First-principles data

Compound, Space group, Method, Volume of the conventional unit cell (Z = 2) [Å³]
ScGe2, #11, HSE06, 109.9